DFT results

| Formula | Symmetry | Functional | Remark | Result |
|---|---|---|---|---|
| BaFePdP2 | F222, no. 22 | GGA-PBEsol | - | volume of the unit cell 380.4 Å³; number of formula units Z 4 |
| La2Pt4GaAl3 | P-4m2 | AM05 | - | volume of the unit cell 190.3 Å³; number of formula units Z 1 |
| KLi2Bi | Pmmn, no. 59 | r²SCAN+rVV10 | - | volume of the unit cell 227.7 Å³; number of formula units Z 2 |
| Mg6Sb3As | R-3m, no. 166 | SevenNet-0 (machine-learned potential) | - | volume of the unit cell (hexagonal axes) 832.0 Å³; number of formula units Z 3; volume per atom 27.73 Å³ |
| PbCr2Se4 | P2/m | r²SCAN | - | volume of the unit cell (7 atoms) 169.4 Å³; volume per atom 24.20 Å³ |
| W2MoS4Se2 | P-6m2, no. 187 | GFN1-xTB (tight binding) | doubtful: it relaxed to a cell whose proportions differ from the given one's by over 8% | volume of the unit cell (9 atoms) 163.1 Å³ |
| K2AsS3 | C2/m, no. 12 | r²SCAN+rVV10 | - | volume of the unit cell 720.2 Å³; number of formula units Z 4; volume per atom 30.01 Å³ |
| ZrAs2O6F2 | P-3m1, no. 164 | SevenNet-0+D3(BJ) (machine-learned potential) | - | volume of the unit cell 172.6 Å³; number of atoms in the cell 11 |
| GeP4Se8 | F-43m | r²SCAN+rVV10 | - | volume of the unit cell (52 atoms) 1229 Å³ |
| CrZn | P4/mmm | vdW-DF-cx | not the ground state; doubtful | volume of the unit cell 24.32 Å³; number of atoms in the cell 2; volume per atom 12.16 Å³ |
| indium bismuthide | P-6m2, no. 187 | PET-OMAD-S (machine-learned potential) | doubtful: it relaxed to a cell whose proportions differ from the given one's by over 8% | volume of the unit cell 56.71 Å³; number of atoms in the cell 2 |
| FePt2Ga | P4/mmm, no. 123 | r²SCAN | - | volume of the unit cell 57.25 Å³; number of atoms in the cell 4 |
| C13H9AlBCl6N | P-1 | r²SCAN+rVV10 | - | volume of the unit cell (Z = 2) 856.2 Å³; volume per atom 13.81 Å³ |
| HfRuGe | Pnma, no. 62 | AM05 | - | volume of the unit cell (12 atoms) 193.2 Å³; volume per atom 16.10 Å³ |
| Mo2SSe2Te | P3m1, no. 156 | PBE+D3(BJ) | - | volume of the unit cell 119.8 Å³; number of atoms in the cell 6 |
| sulvanite Cu3NbTe4 | P-43m | r²SCAN+rVV10 | - | volume of the unit cell 206.6 Å³; number of formula units Z 1 |
| Ba3SrO8 | Immm | MACE-MPA-0+D3(BJ) (machine-learned potential) | - | volume of the unit cell 395.9 Å³; number of formula units Z 2 |
| Tb13Cr3Ge2Te12 | P4mm, no. 99 | r²SCAN | - | volume of the unit cell (Z = 1) 815.4 Å³; volume per atom 27.18 Å³ |
| CaScGe | P4/nmm, no. 129 | r²SCAN | - | volume of the unit cell (Z = 2) 149.3 Å³; volume per atom 24.88 Å³ |
| hexagonal close-packed aluminum | - | GGA-PBEsol | - | volume of the unit cell (2 atoms) 32.61 Å³; volume per atom 16.31 Å³ |
| Fe3Co2Ni | P-3m1, no. 164 | SevenNet-0 (machine-learned potential) | - | volume of the unit cell (6 atoms) 69.55 Å³ |
| Sr2Ba2Mg2P2BiSb | Cm, no. 8 | GGA-PBEsol | - | volume of the unit cell (Z = 2) 636.9 Å³ |
| B2 MgAg | Pm-3m | GGA-PBEsol | - | volume of the unit cell 35.34 Å³; number of formula units Z 1 |
| Nb6MnAl | Pm-3, no. 200 | r²SCAN | - | volume of the unit cell 138.2 Å³; number of atoms in the cell 8; volume per atom 17.27 Å³ |